DFT results

formula & symmetry & case & functional & remark & result \\
\hline
Bi2SiO5 & Cmc21 & P on Si's site & r2SCAN with HSE06 band edges & - & transition level above valence band (+1/-1) 3.75 eV; transition level below conduction band (+1/-1) 0.27 eV \\
amorphous CaMgSi$_2$O$_6$ & - & Ti substituting for Mg ($\mathrm{Ti_{Mg}}$), mean value for the sites sampled & r2SCAN & the same calculation in HSE06 failed its lab check; a learned potential made the glass & transition level above valence band (+2/+1) 2.07 eV; transition level above valence band (+1/0) 3.61 eV; transition level above valence band (0/-1) 4.24 eV \\
CuGa$_2$AsTe$_2$ & I-4m2, no. 119 & antisite Ga on the Cu sublattice ($\mathrm{Ga_{Cu}}$) & r2SCAN+rVV10 with HSE06 band edges & further charges may be stable & transition level above valence band (+2/0) 0.64 eV; transition level below conduction band (+2/0) 0.30 eV \\
tetragonal perovskite lead titanium oxide & - & O vacancy ($\mathrm{V_{O}}$), 1b site (0.5, 0.5, 0.84) & HSE06 & further charges may be stable & transition level above valence band (+2/+1) 2.38 eV; transition level below conduction band (+2/+1) 0.74 eV; transition level above valence band (+1/0) 2.57 eV; transition level below conduction band (+1/0) 0.55 eV \\
C40 chromium disilicide & - & H in an interstitial position ($\mathrm{H_{i}}$) & r2SCAN with HSE06 band edges & - & transition level above valence band (+1/0) 0.94 eV; transition level below conduction band (+1/0) 0.43 eV \\
CdSO₄·H₂O & P2₁/c & O vacancy (V_O), crystallographic site 4e, x/a = 0.28, y/b = 0.1, z/c = 0.23 & r2SCAN with HSE06 band edges & further charges may be stable & transition level above valence band (+2/0) 2.48 eV; transition level below conduction band (+2/0) 3.14 eV \\
BaZnAsF & P4/nmm, no. 129 & Co substituting for Zn ($\mathrm{Co_{Zn}}$) & HSE06 & - & transition level above valence band (0/-1) 1.00 eV; transition level below conduction band (0/-1) 0.01 eV \\
α-quartz GeO2 & P3121 & N on O's site & r2SCAN & the host may rearrange around N_O(+2) & transition level above valence band (+2/+1) 0.15 eV \\
ilmenite-type ZnGeO3 & R-3 & Sb on Ge's site & HSE06 & further charges may be stable & transition level above valence band (+1/0) 4.40 eV; transition level below conduction band (+1/0) 0.02 eV \\
GaAl$_3$Sb$_4$ & P-43m, no. 215 & antisite Sb on the Ga sublattice ($\mathrm{Sb_{Ga}}$) & DD-RSH-CAM & further charges may be stable & transition level above valence band (+2/+1) 0.56 eV; transition level below conduction band (+2/+1) 0.67 eV; transition level above valence band (+1/0) 0.93 eV \\
Ag$_2$SnGeS$_4$ & Pmn2$_1$, no. 31 & antisite Ag on the Sn sublattice ($\mathrm{Ag_{Sn}}$) & r2SCAN with HSE06 band edges & - & transition level above valence band (0/-1) 0.08 eV; transition level below conduction band (0/-1) 2.11 eV; transition level above valence band (-1/-3) 1.88 eV; transition level below conduction band (-1/-3) 0.32 eV \\
Mg2Al2Se5 & P-3m1 & Si on Al's site & DD-RSH-CAM & - & transition level above valence band (+1/-1) 1.61 eV; transition level below conduction band (+1/-1) 1.09 eV \\
MgZn$_7$O$_8$ & P3m1, no. 156 & Mg self-interstitial ($\mathrm{Mg_{i}}$) & HSE06 & further charges may be stable & transition level above valence band (+2/+1) 2.64 eV; transition level below conduction band (+2/+1) 0.18 eV; transition level above valence band (+1/0) 2.77 eV; transition level below conduction band (+1/0) 0.04 eV \\
Sr$_2$CuGaO$_3$S & P4/nmm, no. 129 & La substituting for Sr ($\mathrm{La_{Sr}}$), crystallographic site 2c, frac. coords. [0.25, 0.25, 0.18] & HSE06 & - & transition level above valence band (+1/0) 2.04 eV; transition level below conduction band (+1/0) 0.02 eV \\
amorphous HfO$_2$ & - & vanadium substituting for Hf, mean value for the sites sampled & r2SCAN & the same calculation in HSE06 failed its lab check; a learned potential made the glass & transition level above valence band (+1/0) 1.53 eV; transition level above valence band (0/-1) 2.29 eV; transition level above valence band (-1/-2) 3.62 eV \\
MgGe$_2$O$_5$ & P-1, no. 2 & Mg self-interstitial ($\mathrm{Mg_{i}}$) & HSE06 & further charges may be stable & transition level above valence band (+2/0) 4.02 eV; transition level below conduction band (+2/0) 0.64 eV \\